First-principles data

Task: estimate the DFT (PBEsol) result for TiGe in Cmcm, orthorhombic.
Answer: volume 15.6 Å³/atom

Q: What does EAM (force field) give for CoPt$_{3}$Al$_{12}$ in P4/mmm, tetragonal (under biaxial strain of -2.25% in the (001) plane)?
A: The volume is 15.0 Å³/atom.